Computed values

* triclinic AgHgF8 (P-1, No. 2): GGA-PBE conventional cell volume 177.2 Å³, number of atoms in the cell 10
* hexagonal BaCa2Cu6Zn9 (P6/mmm, No. 191): r²SCAN conventional cell volume 303.3 Å³, number of atoms in the cell 18, volume per atom 16.85 Å³
* trigonal BeZnO2 (P3m1, No. 156): SevenNet-0 (machine-learned potential) unit-cell volume 115.5 Å³, number of formula units Z 3
* monoclinic InAlB2N4 (Pm, No. 6): PET-OMAD-S (machine-learned potential) cell volume V 71.97 Å³, number of formula units Z 1